PtNiSi$_2$ in Pmn2$_1$ by PET-OMat-S (machine-learned potential) -> cell volume V (8 atoms) 110.6 Å³
TiPt2Al in Fm-3m by TM -> conventional cell volume 240.6 Å³, number of atoms in the cell 16, volume per atom 15.04 Å³
SrCa3Zn in Cm by MACE-MPA-0 (machine-learned potential) -> unit-cell volume 753.4 Å³, number of formula units Z 4
BaMoPO6 in P312 by DFT-PBEsol (remark: not the ground state) -> unit cell volume 121.5 Å³, number of formula units Z 1, volume per atom 13.50 Å³